{"formula": "(101̄1) D024 ZrPt₃ surface", "case": "terminated by half a plane of Pt, with ZrPt₃ beneath", "xc": "r²SCAN", "vacuum work function [eV]": 4.79}
{"formula": "Gd4MgRh", "sg": "F-43m", "case": "(100) surface, ending in 2 Mg over Gd and 4 Gd", "xc": "r²SCAN", "vacuum work function [eV]": 3.39}
{"formula": "(331) cubic AlTa₇N₈ surface", "sg": "#225", "case": "terminated by 2 N, with 4 Ta beneath", "xc": "r²SCAN", "vacuum work function [eV]": 4.09}
{"formula": "(101̄0) hexagonal V₄CP₂ surface", "sg": "#189", "case": "V-terminated, with V and V beneath", "xc": "r²SCAN", "vacuum work function [eV]": 3.99}
{"formula": "(001) tetragonal BiZr₂O₂ surface", "sg": "#139", "xc": "r²SCAN", "vacuum work function [eV]": 5.07}
{"formula": "(100) tetragonal La₂Zn₂In surface", "sg": "#127", "case": "film thickness 14.4 Å", "xc": "PBEsol", "vacuum work function [eV]": 2.93}
{"formula": "HfFe6Ga6", "sg": "Immm", "case": "(010) surface, ending in Ga over 6 Fe", "xc": "r²SCAN", "vacuum work function [eV]": 4.72}
{"formula": "(112) tetragonal Sn₃SbAs₂ surface", "sg": "#139", "xc": "r2SCAN+rVV10", "vacuum work function [eV]": 4.44}